WC gives ordered Mg1.5Zn0.5GeO4 (R-3m, No. 166) an excess enthalpy over a mechanical mixture of Fd-3m Mg2GeO4 and Fd-3m Zn2GeO4 of -6.936 meV atom⁻¹.